DFT results

Calculations on Na3Cr3TiS8 (R-3m) with r²SCAN yield an electron mass (in the ab plane) of 1.1 m_e and an electron mass (along c) of 8.3 m_e. With r²SCAN + SOC, we obtain for holes in Y2(SO4)3 (R-3c) (remark: The holes are so heavy that they may hop rather than move in bands, which the calculation assumes) a Seebeck coefficient at 600 K (doping 1e+18 per cm³) of 829 μV/K, a Seebeck coefficient at 600 K (doping 1e+19 per cm³) of 631 μV/K, a Seebeck coefficient at 600 K (doping 1e+20 per cm³) of 432 μV/K and a Seebeck coefficient at 600 K (doping 1e+21 per cm³) of 235 μV/K. With HSE06 + SOC, we obtain for n-type carriers in PbTi2O6 (C2/m) a highest power factor over relaxation time (with a coefficient of at least 100 microvolt per K, 300 K) of 4.1 ×10¹⁰ W/(m K² s). Calculations on Ti2CN (P4/mmm) (at 600 K) with r²SCAN yield a median free path (heat carriers) of 28 nm, a median speed (heat carriers) of 5.1 km/s and a median lifetime (heat carriers) of 5.3 ps.